Simulation summary

formula, symmetry, functional, formation energy [eV/atom]
Ba7Bi8O24, R32, r²SCAN, -1.9
Li3Pu2TiS6, C2/m, r²SCAN, -1.8